Computed values

Crystal  Symmetry  System  Functional  Remark  Result  observed
Ag2VO2(PO4) (silver vanadium phosphorus oxide)  C2/m, No. 12  (100) face, top layer O, then O, from the bulk band edges  r2SCAN  -  surface ionization energy 7.37 eV  -
CeZnZr3N6  Cmc21  (130) surface  r2SCAN  -  surface ionization energy 4.16 eV  -
MgGaO4B  Pnma, No. 62  (001) face, top layer a half layer of O, then Ga, from the bulk band edges  r2SCAN  -  surface ionization energy 7.96 eV  -
IrKCs2F6  Fm-3m, No. 225  (110) face, film thickness 9.6 Å  HSE06  -  surface ionization energy 5.05 eV  -
Be2AsN3  Cmc21, No. 36  (100) face  r2SCAN  -  surface ionization energy 6.61 eV  -
BaSrMgAsP  Cmc21  (100) surface, ending in BaSrMgAsP over BaSrMgAsP, from the bulk band edges  HSE06  -  surface ionization energy 3.85 eV  -
PrNHCl  Pnma, No. 62  (001) face  r²SCAN+rVV10  4f levels left out  surface ionization energy 4.62 eV  -
MgBa2O3  C2/c, No. 15  (010) face, top layer 2 Ba, then 2 O, from the bulk band edges  r2SCAN  -  surface ionization energy 3.13 eV  -
orthorhombic BaF2  Pnma  (100) surface, ending in F over F and 2 Ba, from the bulk band edges  HSE06  -  surface ionization energy 8.90 eV  -
MnMg2Cl6  -  isolated sheet  r2SCAN  -  ionization potential 6.96 eV  -
half-Heusler AlLiSi  -  (100) face, top layer a half layer of Si, then LiAl, from the bulk band edges  r2SCAN  -  surface ionization energy 4.79 eV  -
NaCl-type barium polonide  -  (110) face, film thickness 7.5 Å  PBEsol  -  surface ionization energy 3.52 eV  -
ZnS  P63mc  (11-20) surface, ending in ZnS over ZnS, from the bulk band edges  r2SCAN  -  surface ionization energy 6.33 eV  ZnS (phase not stated): surface ionisation energy = 7.5 eV
C18H12F4MnN2O6  P-1, No. 2  (10-1) face, top layer H, then CN (out of CNF), CH (out of CH2O2F), CH, C, C (out of CH) and 2 H, from the bulk band edges  HSE06  -  surface ionization energy 6.03 eV  -
Cs2PSe5  P-1, No. 2  (101) face, top layer Cs, then 3 Se, from the bulk band edges  HSE06  -  surface ionization energy 4.66 eV  -
BiTl3Cl6  P42/m, No. 84  (110) face, top layer a half layer of Tl, then Cl, from the bulk band edges  HSE06  -  surface ionization energy 6.49 eV  -